Simulation summary

formula; space group; case; method; remark; result
Bi4Ti3O12; Aea2; O vacancy, site 8b at 0.06 0.18 0.44; r²SCAN with HSE06 band edges; "further charges may be stable; By its imaginary polar vibration the perfect crystal would distort at 0 K, and these numbers are for the undistorted form"; "E(+2/0) - E_VBM 3.00 eV; E_CBM - E(+2/0) 0.88 eV"
Ba2BiSb3O8; Cm; -; MS-PBEl; doubtful; directional harmonic mean hole mass ⟨1/m_h*⟩⁻¹ 1.625 mₑ
C2As2F12N2Te4; P21/c; at 2 GPa; r²SCAN+D3(BJ); -; calculated band-gap energy 1.61 eV
Ba2V2O5; P4/mmm; -; r²SCAN+U; has imaginary modes; most imaginary phonon frequency -430 cm-1
K2SrBr4; Pbam; -; r²SCAN+rVV10; -; "stiffness coefficient c11 31.6 GPa; stiffness coefficient c12 11.5 GPa; stiffness coefficient c13 14.5 GPa; stiffness coefficient c22 21.4 GPa; stiffness coefficient c23 14.5 GPa; stiffness coefficient c33 30.1 GPa"
SnGe2O6; P4_2/mnm; gap: G0W0; r²SCAN with the gap of G0W0@r²SCAN, with independent particles; -; "largest principal static electronic refractive index n(0) 1.95; oscillator energy in the single-oscillator model of refractive index dispersion 11.7 eV"
Mn3Fe9C4; P1; -; r²SCAN; -; "avg. Bader charge (Mn) 0.67 e; avg. Bader charge (Fe) 0.39 e; avg. Bader charge (C) -1.37 e"
Hf3Pd2Zn4; C2/m; -; r²SCAN; -; "average QTAIM atomic volume of Hf 14.9 Å3; average QTAIM atomic volume of Pd 20.4 Å3; average QTAIM atomic volume of Zn 15.4 Å3"
Ag3PS4; Pmn2_1; uniaxially strained by -3.6% along [010], zero transverse strain; GGA-PBEsol; -; "strain energy per atom 7.726 meV atom⁻¹; uniaxial stress (tension positive) -3.256 GPa"
Mg2GeS4; Pnma; -; r²SCAN; -; calculated band-gap energy 2.78 eV
TiCu7; Fm-3m; -; r²SCAN; -; volume per atom 12.2 A^3/atom
Al2Sn3N4; P3m1; -; r²SCAN+rVV10; -; decomposition energy ΔE_d (compound minus competing phases) 58 meV atom⁻¹
CdHf(PO4)2; C2/m; -; r²SCAN; -; "effective mass m_n* for electrons 17° away from [101] 0.52 mₑ; effective mass m_n* for electrons 8° away from [10−1] 0.71 mₑ; electron effective mass along the b axis 0.77 mₑ"
rutile GeO2; -; element: Ge; harmonic phonons in HSE06 (as a correction to r²SCAN's); -; "one-dimensional root-mean-square displacement of germanium at 0 K (HSE06) 0.0314 angstrom; one-dimensional root-mean-square displacement of germanium at 298 K (HSE06) 0.049 angstrom"
Ti4TaPt5; P4/mmm; -; r²SCAN; -; EFG asymmetry parameter η at the Ta site 0.00
(11-20) Ti4GaC2Se surface; P-6m2; 4.7 Å thick film; r²SCAN; -; "average distance from each atom to its closest neighbor 2.192 angstrom; film thickness t from the outermost nuclear positions 4.394 angstrom; shortest interatomic distance 2.022 angstrom"
La2Mg4RhPt; Amm2; -; r²SCAN; -; "Rh-site V_zz 12.7 ×10²¹ V/m²; EFG asymmetry parameter η at the Rh site 0.71"
Ba2Pt3O8; R-3m; at a temperature of 300 K; r²SCAN; -; "κ_L 12 W m⁻¹ K⁻¹; lattice thermal conductivity κ_pure of isotopically pure material 12 W m⁻¹ K⁻¹; lattice thermal conductivity κ_L for 100 nm grains 7.2 W m⁻¹ K⁻¹; lattice contribution to the thermal diffusivity 5.9 mm²/s; C_V 2.05 MJ/(m³ K); heat-capacity-weighted anharmonic phonon linewidth as a percentage of frequency 0.96"
BaZrTeO6; P-31c; -; r²SCAN; -; volume per atom 16.2 A^3/atom
SrCaZnSi3; Fmmm; -; r²SCAN; -; "Ca NQCC (absolute value) 0.466 MHz; highest ν_NQR(Ca) 0.099 MHz; Zn-site V_zz 4.57 ×10²¹ V/m²; EFG asymmetry parameter η at the Zn site 0.12; Zn NQCC (absolute value) 13.5 MHz; highest ν_NQR(Zn) 4.03 MHz"
NbPdBi; I4/mmm; -; r²SCAN; -; "6p-projected electron count per Bi site in the occupied bands 3.3; centre of gravity of the occupied Bi 6p states with respect to the Fermi energy -3.32 eV"
PdS6Br2; P-1; -; r²SCAN+rVV10 shifted to the HSE06 gap; -; "long-wavelength refractive index 2.52; high-frequency dielectric constant 6.34; RI at 589 nm 2.76; Δn (long-wavelength limit) 0.554; birefringence (λ = 589 nm) 0.687; direct-transition absorption onset at α = 1 × 10⁴ cm⁻¹ 2.36 eV"
K4ScNp3S8; R-3m; -; r²SCAN+rVV10; -; "N_v at 300 K 5.6e+19 cm^-3; energy separation to the next valence band of the same spin 0.00 eV; depth of the opposite-spin valence-band top below the VBM 2.21 eV"
NaCuZrTeSe2; Cmcm; -; r²SCAN; -; "minimum Cu–Se interatomic distance 2.40 angstrom; minimum Cu–Te interatomic distance 2.59 angstrom; minimum Zr–Se interatomic distance 2.71 angstrom; minimum Na–Se interatomic distance 3.06 angstrom"
VSbO2F6; P-1; -; r²SCAN+rVV10 shifted to the HSE06 gap; -; "long-wavelength refractive index 1.74; high-frequency dielectric constant 3.02; RI at 589 nm 1.77; Δn (long-wavelength limit) 0.108; birefringence (λ = 589 nm) 0.127; Abbe coefficient 29"
Ag2Au3Al2; C2/m; -; r²SCAN; -; volume per atom 17.4 A^3/atom
MnFeO(PO4); Pnma; -; r²SCAN; -; "theoretical density 4.07 g/cm³; decomposition energy ΔE_d (compound minus competing phases) -4 meV atom⁻¹; cohesion energy 5.33 eV atom⁻¹"
Rb2KWF6; Fm-3m; -; r²SCAN+U shifted to the HSE06 gap; -; "long-wavelength refractive index 1.50; high-frequency dielectric constant 2.24; RI at 589 nm 1.51; direct-transition absorption onset at α = 1 × 10⁴ cm⁻¹ 6.22 eV; calculated absorption edge offset above E_g 3.65 eV; direct-transition absorption onset at α = 10 × 10⁴ cm⁻¹ 7.40 eV"
CaNi5; Imma; -; r²SCAN+SOC; -; "anisotropy constant K 1.07 MJ/m³; magnetocrystalline anisotropy energy 0.11 meV per magnetic atom; μ₀H_a 7.2 T; magnetic hardness parameter 3.10; theoretical limit of the magnetic energy product (BH)_max 28 kJ/m³; spin-only magnetisation 0.37 T"
CsYbS2; R-3m; at a temperature of 300 K; r²SCAN+rVV10; -; "lattice contribution to the thermal conductivity parallel to a 6.2 W m⁻¹ K⁻¹; phonon thermal conductivity along b 6.2 W m⁻¹ K⁻¹; κ_L along c 3.3 W m⁻¹ K⁻¹"
Ba2V2O7; P-1; -; r²SCAN; -; "minimum V–O interatomic distance 1.67 angstrom; minimum Ba–O interatomic distance 2.65 angstrom"
CsHg2AlS4; I222; -; r²SCAN+rVV10; -; "average QTAIM atomic volume of Cs 35.7 Å3; average QTAIM atomic volume of Hg 26.1 Å3; average QTAIM atomic volume of Al 5.3 Å3; average QTAIM atomic volume of S 31.8 Å3"